Simulation summary

Within r2SCAN, Ba₃Hf₄Ta₄O₂₁ [P3c1] (temperature: 300) is found to have a four-phonon contribution to the total scattering rate of heat-carrying phonons at 300 K (BTE, r2SCAN) of 19.2 % and a phonon mean free path at 50% cumulative lattice thermal conductivity at 300 K (BTE, r2SCAN) of 2.8 nm.
ScTe₂ [P3̄m1] (temperature: 300) was studied in r2SCAN+rVV10, where its four-phonon contribution to the total scattering rate of heat-carrying phonons at 300 K (BTE, r2SCAN) equals 7.8 % and its phonon mean free path at 50% cumulative lattice thermal conductivity at 300 K (BTE, r2SCAN) equals 36.9 nm.